At the r2SCAN level, Cu3Zn (P63/mmc) shows a plasma frequency ω_p of 8.37 eV, a Fermi velocity v_F (rms) of 11.0 ×10⁵ m/s, a product of electrical resistivity ρ and carrier mean free path λ of 7.99 ×10⁻¹⁶ Ω m², a ħω_p,min of 7.83 eV, a Drude plasma energy (maximum over directions) of 9.36 eV and a ρ_0λ along the best axis of 6.53 ×10⁻¹⁶ Ω m². At the r2SCAN level, ScPd3Ga2 (P-3m1) shows a plasma frequency ω_p of 5.40 eV, a Fermi velocity v_F (rms) of 6.63 ×10⁵ m/s, a product of electrical resistivity ρ and carrier mean free path λ of 11.5 ×10⁻¹⁶ Ω m², a ħω_p,min of 4.53 eV, a Drude plasma energy (maximum over directions) of 5.79 eV and a ρ_0λ along the best axis of 10.0 ×10⁻¹⁶ Ω m². According to r2SCAN, YZr₂Pt₉ (P4/mmm, no. 123) has a plasma frequency ω_p of 3.12 eV, a Fermi velocity v_F (rms) of 4.48 ×10⁵ m/s, a product of electrical resistivity ρ and carrier mean free path λ of 25.6 ×10⁻¹⁶ Ω m², a ħω_p,min of 2.71 eV, a Drude plasma energy (maximum over directions) of 3.31 eV and a ρ_0λ along the best axis of 24.0 ×10⁻¹⁶ Ω m². According to r2SCAN, PaPdCu4 (F-43m) has a plasma frequency ω_p of 3.14 eV, a Fermi velocity v_F (rms) of 2.90 ×10⁵ m/s and a product of electrical resistivity ρ and carrier mean free path λ of 14.8 ×10⁻¹⁶ Ω m².